DFT results

[r²SCAN] pyrochlore Ho2Sn2O7: vibrational entropy (50 K) = 18 J/(mol K), vibrational entropy (100 K) = 62 J/(mol K), vibrational entropy (200 K) = 153 J/(mol K), vibrational entropy (298 K) = 230 J/(mol K), vibrational entropy (600 K) = 395 J/(mol K), vibrational entropy (1000 K) = 529 J/(mol K)
[r²SCAN] Sc3Hf5P8 [R-3m]: energy above hull = 20 meV/atom, cohesive energy = 5.96 eV/atom, states at Fermi level = 0.36 per eV per atom, unenhanced Sommerfeld coefficient = 13.4 mJ/(mol K²), density = 7.31 g/cm³, formation energy with spin-orbit coupling = -1.524 eV/atom
[r2SCAN+U+rVV10] CsNiFe2Cl8 [C2/m]: energy above hull = 99 meV/atom, states at Fermi level = 0.66 per eV per atom, unenhanced Sommerfeld coefficient = 18.7 mJ/(mol K²), density = 3.02 g/cm³
[r²SCAN] Ni2Cu3Ga8 [Cmmm]: energy above hull = 30 meV/atom, cohesive energy = 3.56 eV/atom, states at Fermi level = 0.28 per eV per atom, unenhanced Sommerfeld coefficient = 8.5 mJ/(mol K²), density = 7.63 g/cm³